Simulation summary

[r2SCAN] orthorhombic Sn₃Co₂La₇ (Cmmm, No. 65): plasma energy ħω_p = 2.30 eV, rms band velocity at the Fermi level = 3.78 ×10⁵ m/s, ρλ = 38.8 ×10⁻¹⁶ Ω m², minimum plasma energy ħω_p = 0.90 eV, largest principal plasma frequency = 3.34 eV, best-axis ρλ = 20.3 ×10⁻¹⁶ Ω m²
[r2SCAN] VMn2Zn (P4/mmm): plasma energy ħω_p = 4.49 eV, rms band velocity at the Fermi level = 4.17 ×10⁵ m/s, ρλ = 12.4 ×10⁻¹⁶ Ω m², minimum plasma energy ħω_p = 3.49 eV, largest principal plasma frequency = 4.91 eV, best-axis ρλ = 11.0 ×10⁻¹⁶ Ω m²
[r2SCAN] rhombohedral Rh₈Y₃Sr (R3m, No. 160): plasma energy ħω_p = 3.92 eV, rms band velocity at the Fermi level = 4.40 ×10⁵ m/s, ρλ = 14.8 ×10⁻¹⁶ Ω m², minimum plasma energy ħω_p = 3.62 eV, largest principal plasma frequency = 4.06 eV, best-axis ρλ = 13.9 ×10⁻¹⁶ Ω m²
[r2SCAN+rVV10] rhombohedral Bi₃Sn (R3̄m, No. 166): plasma energy ħω_p = 4.51 eV, rms band velocity at the Fermi level = 8.64 ×10⁵ m/s, ρλ = 22.5 ×10⁻¹⁶ Ω m², minimum plasma energy ħω_p = 4.22 eV, largest principal plasma frequency = 4.65 eV, best-axis ρλ = 21.5 ×10⁻¹⁶ Ω m²
[r2SCAN] La2CuZnAl6 (P4mm): plasma energy ħω_p = 3.29 eV, rms band velocity at the Fermi level = 6.42 ×10⁵ m/s, ρλ = 32.8 ×10⁻¹⁶ Ω m², minimum plasma energy ħω_p = 2.18 eV, largest principal plasma frequency = 3.73 eV, best-axis ρλ = 27.1 ×10⁻¹⁶ Ω m²
[r2SCAN] orthorhombic Mo₆NbTa₅ (Immm, No. 71): plasma energy ħω_p = 7.60 eV, rms band velocity at the Fermi level = 8.19 ×10⁵ m/s, ρλ = 7.34 ×10⁻¹⁶ Ω m², minimum plasma energy ħω_p = 7.15 eV, largest principal plasma frequency = 7.95 eV, best-axis ρλ = 6.71 ×10⁻¹⁶ Ω m²
[r2SCAN] hexagonal Pt₂Pd₃Ca (P6/mmm, No. 191): plasma energy ħω_p = 5.11 eV, rms band velocity at the Fermi level = 4.81 ×10⁵ m/s, ρλ = 9.69 ×10⁻¹⁶ Ω m², minimum plasma energy ħω_p = 4.22 eV, largest principal plasma frequency = 6.54 eV, best-axis ρλ = 6.13 ×10⁻¹⁶ Ω m²
[r2SCAN] Sc6Pt5Al (P2/m): plasma energy ħω_p = 4.59 eV, rms band velocity at the Fermi level = 5.00 ×10⁵ m/s, ρλ = 12.5 ×10⁻¹⁶ Ω m², minimum plasma energy ħω_p = 4.32 eV, largest principal plasma frequency = 4.72 eV, best-axis ρλ = 11.7 ×10⁻¹⁶ Ω m²
[r2SCAN] tetragonal Rh₃MnLa₂Ge₄ (P4̄m2, No. 115): plasma energy ħω_p = 2.36 eV, rms band velocity at the Fermi level = 2.89 ×10⁵ m/s, ρλ = 27.5 ×10⁻¹⁶ Ω m², minimum plasma energy ħω_p = 2.15 eV, largest principal plasma frequency = 2.73 eV, best-axis ρλ = 23.7 ×10⁻¹⁶ Ω m²
[r2SCAN] tetragonal AlZn₄Ag₃Ca₂ (P4̄m2, No. 115): plasma energy ħω_p = 5.56 eV, rms band velocity at the Fermi level = 7.04 ×10⁵ m/s, ρλ = 12.2 ×10⁻¹⁶ Ω m², minimum plasma energy ħω_p = 3.95 eV, largest principal plasma frequency = 6.21 eV, best-axis ρλ = 10.0 ×10⁻¹⁶ Ω m²
[r2SCAN+rVV10] orthorhombic La₃SbAs₂ (Immm, No. 71): plasma energy ħω_p = 0.67 eV, rms band velocity at the Fermi level = 3.42 ×10⁵ m/s, ρλ = 395 ×10⁻¹⁶ Ω m², minimum plasma energy ħω_p = 0.64 eV, largest principal plasma frequency = 0.70 eV, best-axis ρλ = 367 ×10⁻¹⁶ Ω m²
[r2SCAN] tetragonal Pd₆HfCa (P4/mmm, No. 123): plasma energy ħω_p = 3.90 eV, rms band velocity at the Fermi level = 4.78 ×10⁵ m/s, ρλ = 18.2 ×10⁻¹⁶ Ω m², minimum plasma energy ħω_p = 3.79 eV, largest principal plasma frequency = 4.11 eV, best-axis ρλ = 18.0 ×10⁻¹⁶ Ω m²